Computed values

CaMg30TiO32 (P4/mmm, tetragonal); r²SCAN+U; Ti 3d orbital occupancy per atom 2.6; centre of gravity of the occupied Ti 3d states with respect to the top of the valence band -2.01 eV; O 2p orbital occupancy per atom 5.5; centre of gravity of the occupied O 2p states with respect to the top of the valence band -6.09 eV
CrAu14Ge (Amm2, orthorhombic); DFT-r2SCAN; Cr 3d orbital occupancy per atom 5.0; DOS-weighted average of E − EF over occupied Cr 3d states -1.66 eV; Au 5d orbital occupancy per atom 9.7; DOS-weighted average of E − EF over occupied Au 5d states -4.38 eV; Ge 4s orbital occupancy per atom 1.7; DOS-weighted average of E − EF over occupied Ge 4s states -8.32 eV
K4TlY3O8 (R-3m, rhombohedral); DFT-r2SCAN; K 3p orbital occupancy per atom 6.0; centre of gravity of the occupied K 3p states with respect to the top of the valence band -12.24 eV; Tl 6s orbital occupancy per atom 0.9; centre of gravity of the occupied Tl 6s states with respect to the top of the valence band -4.89 eV; Tl 6p orbital occupancy per atom 0.7; centre of gravity of the occupied Tl 6p states with respect to the top of the valence band -2.22 eV
Y2InS (R3m, rhombohedral); r²SCAN+rVV10; Y 4d orbital occupancy per atom 2.1; DOS-weighted average of E − EF over occupied Y 4d states -2.55 eV; In 5s orbital occupancy per atom 1.3; DOS-weighted average of E − EF over occupied In 5s states -5.06 eV; In 5p orbital occupancy per atom 2.2; DOS-weighted average of E − EF over occupied In 5p states -1.48 eV
Fe2TaGa (Fm-3m); DFT-r2SCAN; Fe 3d orbital occupancy per atom 6.8; DOS-weighted average of E − EF over occupied Fe 3d states -2.01 eV; Ta 5d orbital occupancy per atom 4.1; DOS-weighted average of E − EF over occupied Ta 5d states -2.57 eV; Ga 4s orbital occupancy per atom 1.1; DOS-weighted average of E − EF over occupied Ga 4s states -7.66 eV
TlNiS (P2_1/c, monoclinic); r²SCAN+rVV10; Tl 6s orbital occupancy per atom 1.8; DOS-weighted average of E − EF over occupied Tl 6s states -5.66 eV; Tl 6p orbital occupancy per atom 1.2; Ni 3d orbital occupancy per atom 8.8; DOS-weighted average of E − EF over occupied Ni 3d states -1.94 eV; S 3p orbital occupancy per atom 4.6
CsLiZn2Cl6 (C2/c); r²SCAN+rVV10; Cs 5p orbital occupancy per atom 6.0; centre of gravity of the occupied Cs 5p states with respect to the top of the valence band -6.21 eV; Zn 3d orbital occupancy per atom 10; centre of gravity of the occupied Zn 3d states with respect to the top of the valence band -5.11 eV; Cl 3p orbital occupancy per atom 5.7; centre of gravity of the occupied Cl 3p states with respect to the top of the valence band -1.50 eV
KGaBr3 (P2_1/m, monoclinic); r²SCAN+rVV10; K 3p orbital occupancy per atom 6.0; centre of gravity of the occupied K 3p states with respect to the top of the valence band -12.19 eV; Ga 4s orbital occupancy per atom 1.1; centre of gravity of the occupied Ga 4s states with respect to the top of the valence band -5.78 eV; Ga 4p orbital occupancy per atom 1.6; Br 4p orbital occupancy per atom 5.4
LaMnB4 (Pbam, orthorhombic); DFT-r2SCAN; La 5d orbital occupancy per atom 2.1; DOS-weighted average of E − EF over occupied La 5d states -3.85 eV; La 4f orbital occupancy per atom 0.2; DOS-weighted average of E − EF over occupied La 4f states -2.39 eV; Mn 3d orbital occupancy per atom 5.6; DOS-weighted average of E − EF over occupied Mn 3d states -2.59 eV
CoAsP (P2_1, monoclinic); DFT-r2SCAN; Co 3d orbital occupancy per atom 7.9; centre of gravity of the occupied Co 3d states with respect to the top of the valence band -2.17 eV; As 4s orbital occupancy per atom 1.7; centre of gravity of the occupied As 4s states with respect to the top of the valence band -11.13 eV; As 4p orbital occupancy per atom 3.4; centre of gravity of the occupied As 4p states with respect to the top of the valence band -3.83 eV
Ho3NTe3 (P21/c); r²SCAN+rVV10; Te 5p orbital occupancy per atom 4.6; centre of gravity of the occupied Te 5p states with respect to the top of the valence band -2.23 eV
ScHfSb2 (R-3m, rhombohedral); DFT-r2SCAN; Sc 3d orbital occupancy per atom 1.9; DOS-weighted average of E − EF over occupied Sc 3d states -2.68 eV; Hf 5d orbital occupancy per atom 3.0; DOS-weighted average of E − EF over occupied Hf 5d states -3.11 eV; Sb 5s orbital occupancy per atom 1.5; DOS-weighted average of E − EF over occupied Sb 5s states -10.22 eV